First-principles data

When Cm(SO4)Cl (space group P21/c) is calculated with r2SCAN, the mean Bader volume per curium atom is 16.9 Å³, the mean Bader atomic volume of sulfur is 3.4 Å³, the mean Bader atomic volume of chlorine is 26.6 Å³ and the mean Bader atomic volume of oxygen is 14.1 Å³.
When orthorhombic BaOs<sub>2</sub>Si<sub>2</sub> (space group Fddd) is calculated with r2SCAN, the formation energy is -0.54 eV per atom.
We ran r2SCAN on orthorhombic BaAl<sub>4</sub>S<sub>7</sub> (space group Pmn2<sub>1</sub>) (at 600 K) and found that its phonon frequency at 50% of cumulative κ<sub>lat</sub> (grain size 100 nm) is 142 cm⁻¹ and its phonon frequency at 90% of cumulative κ<sub>lat</sub> (grain size 100 nm) is 437 cm⁻¹.
We ran r2SCAN+U, with HSE06's ε∞ on monoclinic manganese tungsten oxide (space group P2/c) and found that its ε<sub>s</sub> is 15.1. In experiments on it, the static permittivity is 14.5 (ceramic, at microwave frequency).